{"formula": "CaRh2IrC (calcium rhodium iridium carbide)", "sg": "#123", "xc": "r2SCAN", "zz component of the C electric-field-gradient tensor in its principal axis system [×10²¹ V/m²]": -1.09, "C-site field-gradient asymmetry parameter": 0.00}
{"formula": "Co2PdTe3 (cobalt palladium telluride)", "sg": "#11", "xc": "r²SCAN+rVV10", "zz component of the Pd electric-field-gradient tensor in its principal axis system [×10²¹ V/m²]": -4.59, "Pd-site field-gradient asymmetry parameter": 0.03, "absolute value of eQV_zz/h at the palladium nucleus [MHz]": 73.2, "frequency of the uppermost Pd NQR line [MHz]": 22.0}
{"formula": "Cr3S4 (chromium sulfide)", "sg": "#176", "xc": "r2SCAN", "zz component of the Cr electric-field-gradient tensor in its principal axis system [×10²¹ V/m²]": -2.09, "Cr-site field-gradient asymmetry parameter": 0.08, "absolute value of eQV_zz/h at the chromium nucleus [MHz]": 7.58, "frequency of the uppermost Cr NQR line [MHz]": 3.80}
{"formula": "Mg4RhZn intermetallic", "sg": "#140", "xc": "r2SCAN", "zz component of the Zn electric-field-gradient tensor in its principal axis system [×10²¹ V/m²]": -7.95, "Zn-site field-gradient asymmetry parameter": 0.00, "absolute value of eQV_zz/h at the zinc nucleus [MHz]": 23.5, "frequency of the uppermost Zn NQR line [MHz]": 7.04}